Simulation summary

ZnGa₃ in P4/mmm; r²SCAN; unscreened Drude plasma energy 11.99 eV; minimum Drude plasma frequency over polarization directions 11.49 eV; lowest bulk plasmon energy 13.53 eV; plasmonic quality factor −ε_1/ε_2 at 633 nm 2.4; opaque-surface solar absorptance α_sol 9 %; T_lum (film thickness 10 nm) 10 %
rock-salt HfN in Fm-3m; GW (G₀W₀@PBE); computed band gap E_g 0.00 eV [observed: band gap 0 eV (a metal, no gap)]
Ca₃Co₂Si₄O₁₄ in C2/c; r2SCAN+U; net spin moment 0.26 μ_B/atom
Ba₂AuGa₃Ge₄ in P4̄m2, neutral missing Ga atom (5-fold site), pure-element reservoirs, 40-atom supercell; rev-vdW-DF2 (remark: doubtful: it includes the strain energy of another functional's geometry); formation energy 0.73 eV
SbS in P3̄m1, free holes; r2SCAN with spin–orbit coupling (remark: The undoped crystal's own electrons and holes change the coefficient by 10 μV/K or more up to 10²⁰ per cm³ at 300 K, up to 10²⁰ at 600 K and up to 10²⁰ at 900 K, and the second set's often at heavier doping and lower temperature too. Those values, of which some even have their sign reversed, hang on the gap, and on giving electrons and holes the same relaxation time. r2SCAN usually makes a gap too narrow. HSE06 gives these bands a gap of 0.05 eV); thermopower at 600 K for a doping level of 1e+18 cm⁻³ -30 μV/K; thermopower at 600 K for a doping level of 1e+19 cm⁻³ -27 μV/K; thermopower at 600 K for a doping level of 1e+20 cm⁻³ 10 μV/K; thermopower at 600 K for a doping level of 1e+21 cm⁻³ 36 μV/K
ZnGe₈N₁₀ in R3̄; r²SCAN; atomic volume 14.0 A^3/atom
lithiowodginite (LiTa₃O₈); r2SCAN with the gap of HSE06, with independent particles; n_max at 633 nm 2.22
MgNiF₄ in Cmmm; r2SCAN+U; first-order pressure coefficient of the electronic gap 10.9 meV/GPa; computed change in band gap per unit volumetric strain -1.24 eV; computed volume deformation potential of the minimum direct band gap -1.25 eV; fractional change in magnetic moment per fractional change in volume -0.01; bulk modulus 114 GPa